Simulation summary

Q: What does r²SCAN+rVV10 with HSE06 band edges give for CdSe(100) (F-43m) with a CdZnTe2(001) (P-4m2) [zincblende (100)] overlayer, coincidence cell 3 (remark: not checked against measurements)?
A: The valence-band edge of CdZnTe2 above that of CdSe is 0.73 eV and the conduction-band edge of CdZnTe2 above that of CdSe is 0.87 eV.

Q: What does r²SCAN+rVV10 with HSE06 band edges give for RbSmSe2(10-14) (R-3m) with an AlSb(110) (F-43m) overlayer (remark: 4f levels left out)?
A: The valence-band edge of AlSb above that of RbSmSe2 is 1.17 eV and the conduction-band edge of AlSb above that of RbSmSe2 is 0.214 eV.